- GaI₄Li₂Na (No. 139): HSE03 (remark: doubtful: it includes the strain energy of another functional's geometry) energy of mixing from Na3GaI4 and Li3GaI4 in the I4/mmm structure 16.67 meV/atom